DFT results

According to r2SCAN, CoSi<sub>2</sub>(001)//Si<sub>0.5</sub>Ge<sub>0.5</sub>(001) interface, Te on Ge/Si site (0.81×10¹⁴ per cm²) (remark: an idealized interface; this method failed its lab check) has an n-SBH shift relative to the undoped interface of -0.03 eV.
According to r2SCAN, F_i at the NiGe(010)/Ge(001) interface (0.78×10¹⁴ per cm²) (remark: another sort of site lies lower; the Fermi level reaches a band edge; an idealized interface; this method failed its lab check) has an n-SBH shift relative to the undoped interface of -0.06 eV.